Computed values

KCu2Cl3 (Immm) was studied in r2SCAN+rVV10, where its magnetic moment per formula unit equals 0.00 μB.
Within DFT-r2SCAN, SrRh2Si9 (C2/c) is found to have a magnetic moment per formula unit of 0.00 μB.
Within DFT-r2SCAN, SrAg12 (I4/mmm) is found to have a magnetic moment per formula unit of 0.00 μB.
ZnSnAs2 (zinc tin diarsenide) (R3m) was studied in r2SCAN+rVV10, where its magnetic moment per formula unit equals 0.00 μB.
Within r2SCAN-L, FePtNi2N (P4/mmm) (remark: not the ground state) is found to have a magnetic moment per formula unit of 0.06 μB.
Zr5Si2As2 (Cmce) was studied in DFT-r2SCAN, where its magnetic moment per formula unit equals 0.00 μB.
Within DFT-PBEsol, Sc2AsS (P63/mmc) is found to have a magnetic moment per formula unit of 0.00 μB.
Within DFT-r2SCAN, LiCaN (P21/c) is found to have a magnetic moment per formula unit of 0.00 μB.